r²SCAN predicts that Ti8CoCu3 in P4/mmm has a hull distance of 6 meV/atom, a crystal binding energy relative to isolated atoms of 4.64 eV per atom, a D(E_F) of 0.54 per eV per atom, a γ_bare of 15.1 mJ/(mol K²) and a theoretical density of 5.83 g/cm^3.
r²SCAN predicts that Ga3 Mg2 Ru1 in P6₃/mmc has a hull distance of 48 meV/atom, a crystal binding energy relative to isolated atoms of 3.33 eV per atom, a D(E_F) of 0.49 per eV per atom, a γ_bare of 6.90 mJ/(mol K²) and a theoretical density of 6.01 g/cm^3.